{"formula": "Fe3Yb2O7", "sg": "P63/mmc", "xc": "r2SCAN meta-GGA", "total magnetic moment per formula unit [μB]": 0.00}
{"formula": "AgCsTe", "sg": "P63/mmc", "xc": "r2SCAN+rVV10", "total magnetic moment per formula unit [μB]": 0.00}
{"formula": "Al2SiTe", "sg": "Pna21", "xc": "r2SCAN meta-GGA", "total magnetic moment per formula unit [μB]": 0.00}
{"formula": "CrLaGe3", "sg": "P63/mmc", "xc": "DFT (PBEsol)", "remark": "other calculations of this phase find no net moment", "total magnetic moment per formula unit [μB]": 1.34}
{"formula": "ScSeS", "sg": "Cmcm", "xc": "r2SCAN+rVV10", "total magnetic moment per formula unit [μB]": 0.00}
{"formula": "Ta2S", "sg": "P4/nmm", "xc": "r2SCAN+rVV10", "total magnetic moment per formula unit [μB]": 0.00}
{"formula": "Co3Ir3W2", "sg": "Amm2", "xc": "DFT (PBEsol)", "remark": "another spin order may be lower", "total magnetic moment per formula unit [μB]": 1.20}
{"formula": "Ho3Ir", "sg": "Pnma", "xc": "r2SCAN meta-GGA", "remark": "4f moments left out", "total magnetic moment per formula unit [μB]": 0.00}